DFT results

Compound & Space group & Functional & Nearest neighbours (Rh–F) [Å] & Nearest neighbours (Ag–F) [Å] & Nearest neighbours (Tl–F) [Å] \\
\hline
Tl₂AgRhF₆ & Fm3̄m & DFT-r2SCAN & 1.99 & 2.35 & 3.07 \\